Computed values

CdF4Sn [C2/c]
functional: r²SCAN
conventional cell volume: 362.9 Å³
number of atoms in the cell: 24

tellurium [P3_121]
functional: PET-OMat-S (machine-learned potential)
volume of the unit cell: 105.6 Å³
number of atoms in the cell: 3
volume per atom: 35.21 Å³

AgCuIn [P3m1]
functional: LDA
conventional cell volume: 49.91 Å³
number of formula units Z: 1

copper vanadium selenide [P-43m]
functional: r²SCAN
volume of the unit cell (Z = 1): 174.0 Å³

BaO8Sc4Sr [F-43m]
functional: PBEsol
unit-cell volume (56 atoms): 806.5 Å³
volume per atom: 14.40 Å³

Al4As5Ga6P3Sb2 [C2]
functional: r²SCAN
cell volume V: 928.0 Å³
number of formula units Z: 2

Ca3Sr [Pm-3m]
functional: PBEsol
cell volume: 172.9 Å³
number of formula units Z: 1

AsFe4P [Imma]
functional: PBEsol
remark: not the ground state; doubtful: it relaxed to a cell whose proportions differ from the given one's by over 8%
unit-cell volume: 275.2 Å³
number of formula units Z: 4

AgCuFrRbTe2 [C2/m]
functional: PET-MAD-S 1.6 (machine-learned potential)
unit cell volume: 838.9 Å³
number of atoms in the cell: 24

Nb4Ta3 [I4/mmm]
functional: r2SCAN+D3(BJ)
unit-cell volume (Z = 2): 248.6 Å³

BaPPt [P-6m2]
functional: r²SCAN
unit cell volume (3 atoms): 72.66 Å³

CoO(OH)·H2O [Cm]
functional: r2SCAN+rVV10
unit cell volume (Z = 2): 97.44 Å³

CdF6I2Pa [Cmmm]
functional: r2SCAN+rVV10
unit cell volume: 457.6 Å³
number of atoms in the cell: 20
volume per atom: 22.88 Å³

Al2Ir3Mn [P-3m1]
functional: mBEEF
unit cell volume: 79.24 Å³
number of formula units Z: 1

PbGeAs2 [R3m]
functional: PBE+D3(BJ)
volume of the conventional unit cell (hexagonal axes): 360.0 Å³
number of atoms in the cell: 12

CoFeO8Ti4 [F-43m]
functional: PET-OMat-S (machine-learned potential)
unit-cell volume (56 atoms): 628.5 Å³
volume per atom: 11.22 Å³

LaPbPt [P-62m]
functional: r²SCAN
conventional cell volume (9 atoms): 225.7 Å³

Ca5ZnO6 [C2/m]
functional: r²SCAN
unit cell volume: 313.7 Å³
number of atoms in the cell: 24

RbAuI3 [C2/m]
functional: r²SCAN
conventional cell volume (20 atoms): 843.6 Å³

TaAgNi2 [I4/mmm]
functional: MACE-MPA-0 (machine-learned potential)
unit cell volume: 113.8 Å³
number of atoms in the cell: 8

NiSc [Pm-3m]
functional: RPBE
unit-cell volume: 32.86 Å³
number of formula units Z: 1
volume per atom: 16.43 Å³

C3HfTaV [Imm2]
functional: LDA
volume of the unit cell (12 atoms): 125.7 Å³
volume per atom: 10.47 Å³

gallium monotelluride [Cm]
functional: optB88-vdW
unit-cell volume (8 atoms): 250.4 Å³

Fe5Ge2Mo [P-4m2]
functional: PBEsol
unit cell volume (8 atoms): 96.54 Å³

Ti6O11 [P-1]
functional: r2SCAN+U
cell volume: 784.7 Å³
number of atoms in the cell: 68

Al2In3Ti3 [P-62m]
functional: r2SCAN+SOC
unit cell volume: 147.8 Å³
number of formula units Z: 1

B2Ce2Ir5 [R-3m]
functional: PBE
unit-cell volume (hexagonal axes, 54 atoms): 831.1 Å³
volume per atom: 15.39 Å³

Ag5BaZn2 [Immm]
functional: PBEsol
unit-cell volume (Z = 2): 323.3 Å³

Cu3RbSSe [P3m1]
functional: HSE06
volume of the conventional unit cell: 166.7 Å³
number of atoms in the cell: 6
volume per atom: 27.78 Å³

Pb6PtSr [P4/mmm]
functional: r²SCAN
volume of the conventional unit cell (8 atoms): 254.6 Å³

FO4PTe [Ima2]
functional: r2SCAN+rVV10
cell volume (Z = 4): 394.2 Å³

Sc2Si [I4/mcm]
functional: r²SCAN
cell volume (Z = 4): 243.0 Å³